DFT results

CrSnSe3 [R-3] by r²SCAN+rVV10 -> electron density-of-states effective mass 1.1 m₀, 300 K effective density of conduction-band states NC 2.9e+19 per cm³, E(next same-spin CB) − E(lowest CB) 0.71 eV, opposite-spin CB edge relative to the overall CB minimum 0.19 eV, mh 1.1 m₀, hole DOS effective mass 0.80 m₀
CuMgVO4 [Cmcm] by r2SCAN meta-GGA -> electron density-of-states effective mass 7.3 m₀, 300 K effective density of conduction-band states NC 5e+20 per cm³, energy distance from the lowest conduction band to the next 0.22 eV, mh 3.3 m₀, hole DOS effective mass 7.9 m₀, Nv at 300 K 5.6e+20 per cm³
Ca2AgSbSe4 [P2/m] by r²SCAN+rVV10 -> electron density-of-states effective mass 0.44 m₀, 300 K effective density of conduction-band states NC 7.3e+18 per cm³, energy distance from the lowest conduction band to the next 0.63 eV, mh 0.62 m₀, hole DOS effective mass 1.3 m₀, Nv at 300 K 3.7e+19 per cm³
TeSe [P212121] by r²SCAN+rVV10 -> electron density-of-states effective mass 2.6 m₀, 300 K effective density of conduction-band states NC 1.1e+20 per cm³, energy distance from the lowest conduction band to the next 0.00 eV, mh 1.1 m₀, hole DOS effective mass 2.1 m₀, Nv at 300 K 7.8e+19 per cm³